DFT results

| formula | symmetry | theory | result |
|---|---|---|---|
| C10H9ClN4OS | P-1 | r2SCAN+rVV10 | shortest H–N bond length 1.02 angstrom; shortest C–H bond length 1.08 angstrom; shortest C–O bond length 1.23 angstrom; shortest C–N bond length 1.30 angstrom; shortest C–C distance 1.39 angstrom; shortest C–S bond length 1.66 angstrom |
| LiTlRuBr6 | P312 | r2SCAN+rVV10 | shortest Ru–Br bond length 2.49 angstrom; shortest Li–Br bond length 2.66 angstrom; shortest Tl–Br bond length 3.17 angstrom |
| C11H18N2Sn | P-1 | r2SCAN+rVV10 | shortest H–C bond length 1.08 angstrom; shortest N–C bond length 1.36 angstrom; shortest C–C distance 1.39 angstrom; shortest N–Sn bond length 2.06 angstrom |
| CaScPu2O8 | Pmmn | r2SCAN meta-GGA | shortest Pu–O bond length 1.91 angstrom; shortest Sc–O bond length 2.00 angstrom; shortest Ca–O bond length 2.26 angstrom |